HSE06 + spin-orbit coupling run on tetragonal diruthenium trisilicide [P-4c2, No. 116], hole transport finished: (PF/τ)_max (300 K) = 5.3 ×10¹⁰ W/(m K² s), (PF/τ)_max (600 K) = 13 ×10¹⁰ W/(m K² s), (PF/τ)_max (900 K) = 22 ×10¹⁰ W/(m K² s)
r2SCAN+DMFT at 600 K with J = 1 eV and a fixed double counting, paramagnetic, with an assumed rate for phonons run on Nb2Mn3Ir [P63/mmc], j: 1.0, double counting: fixed, bands: r2scan, kelvin: 600 finished: paramagnetic-state electrical resistivity at 600 K from dynamical mean-field theory = 113 uOhm cm, S(600 K) from paramagnetic DMFT = -5 uV/K
DFT (r2SCAN) run on Y12Pd6Sn [Im-3, No. 204] finished: N(EF) including spin-orbit coupling = 0.66 per eV per atom
r2SCAN+rVV10 run on Y6RhSb2 [P-62m, No. 189], 121Sb Mössbauer resonance finished: chemical isomer shift of antimony with respect to InSb = 1.75 mm/s, e²qQ for Sb = 1.24 mm/s, EFG Vzz (Sb) = -2.83 ×10²¹ V/m², EFG asymmetry parameter η at the Sb site = 0.00
r2SCAN+rVV10 run on BaZr(BO3)2 [R-3c] finished: maximum acousto-optical figure of merit n⁶p²/(ρv³) for longitudinal sound waves = 2.91 10⁻¹⁵ s³/kg, maximum Brillouin figure of merit n⁷p²/(ρv) = 114.4 10⁻⁹ m² s/kg, pressure derivative of the average refractive index (dn/dP) = 4.57 10⁻³ per GPa, largest stress-optical coefficient = 8.96 per TPa
r2SCAN+rVV10 run on tetragonal silver indium disulfide finished: κph,a (300 K, r2SCAN BTE) = 0.69 W/(m K), lattice thermal conductivity along the b axis at room temperature (BTE, r2SCAN) = 0.69 W/(m K), c-axis phonon thermal conductivity κph at room temperature (Boltzmann transport equation, r²SCAN meta-GGA) = 0.72 W/(m K), thermal-conductivity-weighted median phonon mean free path at room temperature from r2SCAN BTE calculations = 5.7 nm, direction-averaged phonon thermal conductivity of the isotopically pure crystal at room temperature from the Boltzmann transport equation with r2SCAN = 0.71 W/(m K), four-phonon contribution to the total scattering rate of heat-carrying phonons at room temperature (BTE, r2SCAN) = 42.0 %
r2SCAN+rVV10 run on C20H14BN [P2_1, No. 4] finished: energy above the hull (EAH) = 192 meV per atom, cohesive energy = 5.51 eV per atom, density ρ = 1.39 g cm⁻³
DFT (r2SCAN) run on Mg2Au2Sn [P4/mbm, No. 127] finished: single-crystal elastic constant C11 = 106 GPa, single-crystal elastic constant C12 = 78.3 GPa, single-crystal elastic constant C13 = 67.3 GPa, single-crystal elastic constant C33 = 94.0 GPa, single-crystal elastic constant C44 = 38.0 GPa, single-crystal elastic constant C66 = 24.9 GPa